Computed values

DFT-r2SCAN predicts that Nb2Ru3Pt3 (Pmmm) has an occupation n_4d per Nb atom of 4.1, a barycentre of the filled part of the Nb 4d band referenced to the Fermi energy of -3.37 eV, an occupation n_4d per Ru atom of 7.3, a barycentre of the filled part of the Ru 4d band referenced to the Fermi energy of -2.69 eV, an occupation n_5d per Pt atom of 8.8 and a barycentre of the filled part of the Pt 5d band referenced to the Fermi energy of -4.27 eV.
r²SCAN+rVV10 gives CsAsS2 (C2/c) an occupation n_5p per Cs atom of 6.0, a cesium 5p band centre (filled states only, valence band top at zero) of -7.95 eV, an occupation n_4s per As atom of 1.8, an arsenic 4s band centre (filled states only, valence band top at zero) of -10.11 eV, an occupation n_4p per As atom of 2.8 and an occupation n_3p per S atom of 4.7.
DFT-r2SCAN predicts that RhTiSr (P4/nmm) has an occupation n_3d per Ti atom of 2.8, a barycentre of the filled part of the Ti 3d band referenced to the Fermi energy of -2.24 eV, an occupation n_4d per Rh atom of 8.5 and a barycentre of the filled part of the Rh 4d band referenced to the Fermi energy of -3.06 eV.
DFT-r2SCAN gives Rh3Nd2Ge5 (Ibam) an occupation n_4p per Ge atom of 2.7 and a barycentre of the filled part of the Ge 4p band referenced to the Fermi energy of -3.46 eV.
DFT-r2SCAN predicts that Y3Mg3PtGe2 (P-62m) has an occupation n_4p per Ge atom of 3.6 and a barycentre of the filled part of the Ge 4p band referenced to the Fermi energy of -2.23 eV.
r²SCAN+rVV10 gives Np2UCs2S6 (C2/m) an occupation n_5p per Cs atom of 6.0, a cesium 5p band centre (filled states only, valence band top at zero) of -9.48 eV, an occupation n_6d per U atom of 2.3, an occupation n_5f per U atom of 2.9, a uranium 5f band centre (filled states only, valence band top at zero) of -0.99 eV and an occupation n_6d per Np atom of 1.9.
DFT-r2SCAN gives Sr2Cu4AuAs3 (P-4m2) an occupation n_3d per Cu atom of 9.8, a barycentre of the filled part of the Cu 3d band referenced to the Fermi energy of -3.03 eV, an occupation n_5d per Au atom of 9.8, a barycentre of the filled part of the Au 5d band referenced to the Fermi energy of -4.91 eV, an occupation n_4s per As atom of 1.7 and a barycentre of the filled part of the As 4s band referenced to the Fermi energy of -11.32 eV.
r²SCAN+rVV10 gives PaIn2KCl8 (P2/m) an occupation n_3p per K atom of 6.0, a potassium 3p band centre (filled states only, valence band top at zero) of -12.94 eV, an occupation n_5s per In atom of 1.9, an indium 5s band centre (filled states only, valence band top at zero) of -2.00 eV, an occupation n_5p per In atom of 0.8 and an occupation n_6d per Pa atom of 2.5.
DFT-r2SCAN gives AlPd2La2 (Immm) an occupation n_5d per La atom of 2.1, a barycentre of the filled part of the La 5d band referenced to the Fermi energy of -2.13 eV, an occupation n_4f per La atom of 0.2, a barycentre of the filled part of the La 4f band referenced to the Fermi energy of -1.89 eV, an occupation n_4d per Pd atom of 9.2 and a barycentre of the filled part of the Pd 4d band referenced to the Fermi energy of -3.43 eV.
DFT-r2SCAN predicts that Ni2Mg5Ca (Immm) has an occupation n_3d per Ni atom of 9.2 and a barycentre of the filled part of the Ni 3d band referenced to the Fermi energy of -1.45 eV.
DFT-r2SCAN predicts that SrAuCd (Pnma) has an occupation n_5d per Au atom of 9.8, a barycentre of the filled part of the Au 5d band referenced to the Fermi energy of -4.65 eV, an occupation n_4d per Cd atom of 10 and a barycentre of the filled part of the Cd 4d band referenced to the Fermi energy of -9.11 eV.
DFT-r2SCAN predicts that GaCo5Y2B2 (P4/mbm) has an occupation n_4d per Y atom of 2.4, a barycentre of the filled part of the Y 4d band referenced to the Fermi energy of -2.81 eV, an occupation n_3d per Co atom of 7.9, a barycentre of the filled part of the Co 3d band referenced to the Fermi energy of -1.87 eV, an occupation n_4s per Ga atom of 1.2 and a barycentre of the filled part of the Ga 4s band referenced to the Fermi energy of -6.81 eV.
DFT-r2SCAN gives La3Ni2Zn (P21/c) an occupation n_5d per La atom of 2.5, a barycentre of the filled part of the La 5d band referenced to the Fermi energy of -1.79 eV, an occupation n_4f per La atom of 0.2, a barycentre of the filled part of the La 4f band referenced to the Fermi energy of -1.47 eV, an occupation n_3d per Ni atom of 8.9 and a barycentre of the filled part of the Ni 3d band referenced to the Fermi energy of -2.01 eV.
r²SCAN+rVV10 predicts that Bi2FeY6 (P-62m) has an occupation n_4d per Y atom of 2.1, a barycentre of the filled part of the Y 4d band referenced to the Fermi energy of -1.67 eV, an occupation n_3d per Fe atom of 6.6, a barycentre of the filled part of the Fe 3d band referenced to the Fermi energy of -2.70 eV, an occupation n_6s per Bi atom of 1.6 and a barycentre of the filled part of the Bi 6s band referenced to the Fermi energy of -11.48 eV.
DFT-r2SCAN predicts that La2Rh6Sb (C2/m) has an occupation n_5d per La atom of 2.1, a barycentre of the filled part of the La 5d band referenced to the Fermi energy of -2.55 eV, an occupation n_4f per La atom of 0.2, a barycentre of the filled part of the La 4f band referenced to the Fermi energy of -1.72 eV, an occupation n_4d per Rh atom of 8.3 and a barycentre of the filled part of the Rh 4d band referenced to the Fermi energy of -2.36 eV.
DFT-r2SCAN predicts that Ni2LaSbAs (P4/nmm) has an occupation n_5d per La atom of 2.3, a barycentre of the filled part of the La 5d band referenced to the Fermi energy of -3.01 eV, an occupation n_4f per La atom of 0.2, a barycentre of the filled part of the La 4f band referenced to the Fermi energy of -1.93 eV, an occupation n_3d per Ni atom of 8.9 and a barycentre of the filled part of the Ni 3d band referenced to the Fermi energy of -1.97 eV.